La4GaSnO (lanthanum gallium tin oxide) in No. 63; r2SCAN; avg. Bader charge (La): 1.33 e; avg. Bader charge (Ga): -1.88 e; avg. Bader charge (Sn): -2.00 e; avg. Bader charge (O): -1.44 e
a-O-La-Al (20 at.% La and 20 at.% Al, balance O), chlorine on the oxygen site (Cl_O), mean over sites; HSE06 (remark: this method missed its lab check; a learned potential made the glass; only 2 of 6 sites gave a value); vertical transition level (0 → +1) relative to the valence band maximum: 3.17 eV; vertical charge transition level below the CBM, charge 0 to +1: 2.09 eV
Al2Te3 (aluminum telluride) in No. 9; HSE06; theoretical energy band gap: 2.16 eV; vs measured: Al2Te3 (phase not stated): band gap 2.4 eV
CsRbMgSn intermetallic in No. 38; HSE06; theoretical minimum direct band gap: 0.59 eV; theoretical band gap in the presence of spin-orbit coupling: 0.49 eV; theoretical direct gap Eg,dir with spin-orbit coupling included: 0.60 eV
Pr3Al4Si6 (praseodymium aluminum silicide) in No. 164; r2SCAN; phonon free energy at 50 K: 43 meV per atom; phonon free energy at 100 K: 40 meV per atom; phonon free energy at 200 K: 26 meV per atom; phonon free energy at 298 K: 3 meV per atom; phonon free energy at 600 K: -110 meV per atom; phonon free energy at 1000 K: -317 meV per atom
MgLaPtAu intermetallic in No. 160; r2SCAN+SOC; formation energy: -0.93 eV atom⁻¹
NiZnAl4 intermetallic in No. 166, (10-17) surface plane, no spin; PBEsol; E_vac − EF: 4.36 eV
Nb6V intermetallic in No. 148; PET-OMAD-S (machine-learned potential); bulk modulus B0: 148 GPa